Computed values

Q: What does r2SCAN give for Pd2Ca3 (space group R-3)?
A: The unit cell volume (hexagonal axes, 45 atoms) is 1161 Å³.

Task: estimate the PBEsol result for Sr2PtNi3 (space group R-3m).
Answer: volume of the unit cell (hexagonal axes, Z = 3) 305.4 Å³ and volume per atom 16.97 Å³